First-principles data

monoclinic Ga3Pd2Mg2 in C2/m, #12 was studied in r2SCAN meta-GGA, where its imaginary part of the dielectric constant due to interband transitions at 0.5 eV equals 57, its imaginary part of the dielectric constant due to interband transitions at 0.75 eV equals 38, its imaginary part of the dielectric constant due to interband transitions at 1 eV equals 35, its imaginary part of the dielectric constant due to interband transitions at 1.25 eV equals 30, its imaginary part of the dielectric constant due to interband transitions at 1.5 eV equals 26 and its imaginary part of the dielectric constant due to interband transitions at 2 eV equals 20.
Within r2SCAN meta-GGA, CaMg2ZnF8 in Cmmm (at 600 K) is found to have a frequency ω at which the normalized cumulative κL of 100 nm grains reaches 50% of 99 cm⁻¹ and a frequency ω at which the normalized cumulative κL of 100 nm grains reaches 90% of 285 cm⁻¹.
orthorhombic Zn3Pt2RhZr2Y in Amm2, #38 was studied in r2SCAN meta-GGA, where its calculated band gap equals 0.0 eV.
Ti6VNi5 in P2/m was studied in r2SCAN meta-GGA, where its Fermi-level DOS projected onto Ti 3d orbitals (per eV per Ti atom) equals 0.89, its Fermi-level DOS projected onto V 3d orbitals (per eV per V atom) equals 0.72 and its Fermi-level DOS projected onto Ni 3d orbitals (per eV per Ni atom) equals 0.45.
Within r²SCAN with HSE06 band edges, Ta_Li in rhombohedral TaLi7O6 in R3, #146 (3a site at (0, 0, 0)) is found to have a free-to-bound emission linewidth at room temperature (hole capture in charge state +3) of 0.76 eV.
Within r2SCAN meta-GGA, orthorhombic Fe5B2 in Cmmm, #65 is found to have a magnetic polarization J of 2.09 T and a spin polarisation P(EF) of 9 %.
chalcopyrite silver gallium selenide(110) surface in I-42d, #122 (Se-terminated, with AgGa beneath, from the bulk band edges) was studied in r2SCAN meta-GGA, where its conduction band minimum below the vacuum level equals 4.8 eV.
rhombohedral TlSc3B4O12 in R32, #155 was studied in r2SCAN meta-GGA, where its thallium electric field gradient (Vzz) equals -5.42 ×10²¹ V/m², its asymmetry parameter of the electric field gradient at Tl equals 0.00, its scandium electric field gradient (Vzz) equals -1.99 ×10²¹ V/m², its asymmetry parameter of the electric field gradient at Sc equals 0.38, its absolute value of the nuclear quadrupole coupling constant of scandium equals 10.6 MHz and its highest nuclear quadrupole resonance frequency of scandium equals 2.23 MHz.
Na3AlP2 in Ibam was studied in TASK, where its calculated Eg^dir − Eg (TASK) equals 0.27 eV.
Within r²SCAN+DMFT at 600 K with a fixed double counting, FeGaGe in Fddd is found to have a magnetic-ion contribution to the states at the poorer edge of the DMFT gap (0 if there is no gap or a wide band sets it) of 0.00 % and a mean persistent Fe moment (DMFT) of 0.90 Bohr magnetons.
Within r²SCAN+U, tetragonal NiCd2F6 in P42/mnm, #136 is found to have an energy above hull (E_hull) of 41 meV/atom and a theoretical density of 5.32 g/cm³.
orthorhombic UCrLiSe4 in Imma, #74 was studied in r2SCAN meta-GGA, where its calculated band gap equals 0.0 eV.
Within r2SCAN meta-GGA, monoclinic Cu3RbS2 in C2/m, #12 is found to have a ratio of bulk to shear moduli (K/G) of 2.25, a speed of sound (longitudinal) of 3.92 km s⁻¹, a transverse sound velocity of 2.07 km s⁻¹, a vm of 2.32 km s⁻¹, a TD of 260 K and a κph,min of 0.64 W/m-K.
Within PET-OMAD-S+D3(BJ) (machine-learned potential), delafossite CuAlO2 in R-3m (+2% uniaxial strain along [1-100]) is found to have a strain-induced change in total energy of 3.259 meV/atom and a σ_uniaxial (tensile > 0) of 5.283 GPa.
orthorhombic NiBi2O6 in Pnnm, #58 was studied in r²SCAN+U, where its vibrational contribution to the free energy at 50 K equals 61 meV/atom, its vibrational contribution to the free energy at 100 K equals 59 meV/atom, its vibrational contribution to the free energy at 200 K equals 49 meV/atom, its vibrational contribution to the free energy at 298 K equals 32 meV/atom, its vibrational contribution to the free energy at 600 K equals -59 meV/atom and its vibrational contribution to the free energy at 1000 K equals -236 meV/atom.
Within HISS, rhombohedral PbRaSe2 in R-3m, #166 (remark: without LO-TO splitting) is found to have a highest phonon wavenumber at q = 0 (without LO–TO splitting) of 144 cm⁻¹.
tetragonal SnHfO4 in I-4m2, #119 was studied in r2SCAN meta-GGA, where its stiffness matrix element C11 equals 337 GPa, its stiffness matrix element C12 equals 98.5 GPa, its stiffness matrix element C13 equals 139 GPa, its stiffness matrix element C33 equals 235 GPa, its stiffness matrix element C44 equals 29.5 GPa and its stiffness matrix element C66 equals 40.0 GPa.
Within r2SCAN meta-GGA, rhombohedral UInMg2S6 in R3, #146 is found to have an average electron effective mass of 1.60 mₑ.
Within r2SCAN meta-GGA, tetragonal Au2USi2 in P4/nmm, #129 is found to have a theoretical density of 12 g/cm³.
monoclinic GaCdAgTe2Se in Cc, #9 (-3% isotropic strain within the (100) plane) was studied in HSE06 hybrid DFT, where its distance from Cd to its farthest first-shell neighbor equals 2.837 Å and its lattice strain Δd/d0 of the (100) planes equals 2.553 %.
V3Nb3Ir2 in R32 was studied in DFT (PBEsol), where its formation energy from the elements equals -0.4 eV per atom.
Mg2SiAl2 in P2/m was studied in DFT-LDA, where its density of states within about 0.4 eV of the Fermi energy equals 0.389 states/eV per atom.
Within r2SCAN meta-GGA, orthorhombic V2TaGe6 in C222, #21 is found to have a Fermi-level DOS projected onto Ta 5d orbitals (per eV per Ta atom) of 0.60, a Fermi-level DOS projected onto V 3d orbitals (per eV per V atom) of 1.06, a Fermi-level DOS projected onto Ge 4s orbitals (per eV per Ge atom) of 0.014 and a Fermi-level DOS projected onto Ge 4p orbitals (per eV per Ge atom) of 0.083.
monoclinic antimony selenide in P21/c, #14 (evaluated at temperature T = 300 K) was studied in r²SCAN+rVV10, where its frequency ω at which the normalized cumulative κL of 100 nm grains reaches 50% equals 33 cm⁻¹ and its frequency ω at which the normalized cumulative κL of 100 nm grains reaches 90% equals 83 cm⁻¹.